First-principles data

compound & functional & result \\
\hline
TiN-gated stack (high-k: 1.8 nm HfO$_{2}$, IL: 0.5 nm SiO$_{2}$) incorporating 2 N (O plane) and 4 Pt (contact plane) & our DFT code (PBE) & threshold gate voltage 0.476 V; log₁₀ J$_{g}$ -3.55 A/cm²; channel charge density 3.93 10¹²/cm²; WF_eff 4.67 eV; separation work 3.63 J/m2 \\
TaC/2.5 nm HfO$_{2}$/0.5 nm SiO$_{2}$ (O plane: 3 N, contact plane: 1 Mo + 3 Ru) & VASP (PBE) & threshold gate voltage 0.540 V; log₁₀ J$_{g}$ -7.33 A/cm²; WF_eff 4.74 eV \\